With r²SCAN, we obtain for SbO2F (No. 9) a C_v(50 K) of 9.2 J/(mol K), a C_v(100 K) of 31.2 J/(mol K), a C_v(200 K) of 61.2 J/(mol K), a C_v(298 K) of 75.6 J/(mol K), a C_v(600 K) of 91.6 J/(mol K) and a C_v(1000 K) of 96.8 J/(mol K).
With r2SCAN+U, we obtain for RbK2Mn2F7 (No. 139) a C_v(50 K) of 88 J/(mol K), a C_v(100 K) of 178 J/(mol K), a C_v(200 K) of 250 J/(mol K), a C_v(298 K) of 274 J/(mol K), a C_v(600 K) of 293 J/(mol K) and a C_v(1000 K) of 296 J/(mol K).
Calculations on SrLa2HfO6 (R3) with r²SCAN yield a C_v(50 K) of 45 J/(mol K), a C_v(100 K) of 104 J/(mol K), a C_v(200 K) of 177 J/(mol K), a C_v(298 K) of 209 J/(mol K), a C_v(600 K) of 238 J/(mol K) and a C_v(1000 K) of 245 J/(mol K).
With r²SCAN, we obtain for BaFe2P2 (No. 139) a C_v(50 K) of 30.5 J/(mol K), a C_v(100 K) of 66.0 J/(mol K), a C_v(200 K) of 101.5 J/(mol K), a C_v(298 K) of 113.0 J/(mol K), a C_v(600 K) of 121.5 J/(mol K) and a C_v(1000 K) of 123.5 J/(mol K).